Calculations on cubic Cu7Ag (Fm-3m, #225) with r2SCAN meta-GGA yield an electron-phonon coupling constant λ of 0.148 and an electrons' mean free path at 300 K of 34.28 nm.
With r2SCAN meta-GGA, we obtain for orthorhombic CoScP (Pnma, #62) a magnetisation of 0.25 T and a spin polarisation at Fermi level of -13 %.